Simulation summary

VPt (P4/mmm) by LAK → formation energy -0.62 eV per atom
LaY2Cu3 (P4/mmm) by r²SCAN → color coordinate L* 71, CIE 1976 a* coordinate 8, CIELAB b* -2, C*_ab 9